{"compound": "ordered Cs0.75Rb0.25Br", "space_group": "Pm-3m", "method": "LDA", "ΔH_mix relative to RbBr (Fm-3m) and CsBr (Fm-3m) [meV per atom]": 8.508}